DFT results

crystal; space group; method; result; observed
SrCuAtO₆; P312, trigonal; r²SCAN shifted to the HSE06 gap; "long-wavelength index of refraction 2.13; electronic part of the relative permittivity (εel) 4.53; RI at 589 nm 2.28; long-wavelength birefringence 0.196; double refraction for 589 nm light 0.280; V-number 7.7"; -
Ba₈FeNb₆O₂₄; C2/m, monoclinic; r²SCAN+U shifted to the HSE06 gap; "long-wavelength index of refraction 2.20; electronic part of the relative permittivity (εel) 4.83; RI at 589 nm 2.31; long-wavelength birefringence 0.072; double refraction for 589 nm light 0.074; direct optical absorption onset E_onset at 1 μm⁻¹ 2.28 eV"; -
La2MnFeO6; C2/m; r²SCAN+U shifted to the HSE06 gap; "long-wavelength index of refraction 2.28; electronic part of the relative permittivity (εel) 5.18; RI at 589 nm 2.39; long-wavelength birefringence 0.107; double refraction for 589 nm light 0.108; direct optical absorption onset E_onset at 1 μm⁻¹ 2.69 eV"; -
Cs₂HPO₄·2H₂O; P2₁/c, monoclinic; r²SCAN shifted to the HSE06 gap; "long-wavelength index of refraction 1.55; electronic part of the relative permittivity (εel) 2.41; RI at 589 nm 1.56; long-wavelength birefringence 0.015; double refraction for 589 nm light 0.015; V-number 75"; -
Ag2HPO4; P3112; r²SCAN shifted to the HSE06 gap; "long-wavelength index of refraction 1.83; electronic part of the relative permittivity (εel) 3.35; RI at 589 nm 1.87; long-wavelength birefringence 0.013; double refraction for 589 nm light 0.017; V-number 30"; Ag2HPO4 (phase not stated): refractive index = 1.7983 (at 589 nm, along c, 298 K)
cotunnite-type barium chloride; -; r²SCAN+rVV10 shifted to the HSE06 gap; "long-wavelength index of refraction 1.78; electronic part of the relative permittivity (εel) 3.16; RI at 589 nm 1.80; long-wavelength birefringence 0.012; double refraction for 589 nm light 0.013; V-number 46"; refractive index = 1.736 (α)
Pt(NH3)4Cl2; I4/mmm; r²SCAN+rVV10 shifted to the HSE06 gap; "long-wavelength index of refraction 1.65; electronic part of the relative permittivity (εel) 2.71; RI at 589 nm 1.67; long-wavelength birefringence 0.006; double refraction for 589 nm light 0.013; V-number 41"; -
RbNaOsCl₆; C2, monoclinic; r²SCAN+rVV10 shifted to the HSE06 gap; "long-wavelength index of refraction 1.78; electronic part of the relative permittivity (εel) 3.18; RI at 589 nm 1.90; long-wavelength birefringence 0.029; double refraction for 589 nm light 0.085; direct optical absorption onset E_onset at 1 μm⁻¹ 1.67 eV"; -
C₁₃H₁₇NO₃S₃; P1̄, triclinic; r²SCAN+rVV10 shifted to the HSE06 gap; "long-wavelength index of refraction 1.75; electronic part of the relative permittivity (εel) 3.07; RI at 589 nm 1.78; long-wavelength birefringence 0.126; double refraction for 589 nm light 0.141; V-number 33"; -
CaCrF₄; I4/mcm, tetragonal; r²SCAN+U shifted to the HSE06 gap; "long-wavelength index of refraction 1.50; electronic part of the relative permittivity (εel) 2.26; RI at 589 nm 1.51; long-wavelength birefringence 0.004; double refraction for 589 nm light 0.005; V-number 80"; -
Co5RhS8; F-43m; r²SCAN shifted to the HSE06 gap; "long-wavelength index of refraction 5.20; electronic part of the relative permittivity (εel) 27.1; RI at 589 nm 2.30; direct optical absorption onset E_onset at 1 μm⁻¹ 1.30 eV; calculated excess of the optical onset over the energy gap 0.58 eV; direct optical absorption onset E_onset at 10 μm⁻¹ 1.36 eV"; -
RbKPaBr₆; P3̄1c, trigonal; r²SCAN+rVV10 shifted to the HSE06 gap; "long-wavelength index of refraction 1.64; electronic part of the relative permittivity (εel) 2.70; RI at 589 nm 1.67; long-wavelength birefringence 0.008; double refraction for 589 nm light 0.009; V-number 39"; -
BaPd₃F₉; C222₁, orthorhombic; r²SCAN shifted to the HSE06 gap; "long-wavelength index of refraction 2.22; electronic part of the relative permittivity (εel) 4.95; RI at 589 nm 2.12; long-wavelength birefringence 0.477; double refraction for 589 nm light 0.308; direct optical absorption onset E_onset at 1 μm⁻¹ 1.13 eV"; -
As₂SeS₂; P2₁/c, monoclinic; r²SCAN+rVV10 shifted to the HSE06 gap; "long-wavelength index of refraction 2.92; electronic part of the relative permittivity (εel) 8.55; RI at 589 nm 3.29; long-wavelength birefringence 0.406; double refraction for 589 nm light 0.548; direct optical absorption onset E_onset at 1 μm⁻¹ 2.41 eV"; As2SeS2 (amorphous): refractive index = 2.55 (at 1550 nm)
Li₂MnSiO₄ (lithium manganese orthosilicate); Pnma, orthorhombic; r²SCAN+U shifted to the HSE06 gap; "long-wavelength index of refraction 1.67; electronic part of the relative permittivity (εel) 2.79; RI at 589 nm 1.69; long-wavelength birefringence 0.017; double refraction for 589 nm light 0.018; V-number 54"; -
AgNiIrF6; P-31c; r²SCAN+U shifted to the HSE06 gap; "long-wavelength index of refraction 1.65; electronic part of the relative permittivity (εel) 2.72; RI at 589 nm 1.67; long-wavelength birefringence 0.031; double refraction for 589 nm light 0.032; V-number 37"; -